compound; symmetry; method; computed absorption edge offset above E_g [eV]; direct absorption edge (α = 10 μm⁻¹) [eV]; direct-transition absorption coefficient α(589 nm) [per μm]; ideal solar cell efficiency for a 0.5 μm thick absorber with direct absorption only [%]
PtRb₂I₄Br₂; I4/mmm; r2SCAN+rVV10 shifted to the HSE06 gap; 0.81; 2.27; 4.6; 12.3